yttrium gallium germanide (YGaGe) (space group No. 156) by r2SCAN → principal EFG component V_zz at the Y site 3.43 ×10²¹ V/m², quadrupole asymmetry parameter for yttrium 0.00, principal EFG component V_zz at the Ga site -1.35 ×10²¹ V/m², quadrupole asymmetry parameter for gallium 0.00, unsigned quadrupole coupling constant (QCC) of Ga 5.57 MHz, highest ν_NQR(Ga) 2.78 MHz
barium yttrium copper silicide (BaYCuSi3) (space group No. 69) by r2SCAN → principal EFG component V_zz at the Cu site 5.06 ×10²¹ V/m², quadrupole asymmetry parameter for copper 0.31, unsigned quadrupole coupling constant (QCC) of Cu 26.9 MHz, highest ν_NQR(Cu) 13.7 MHz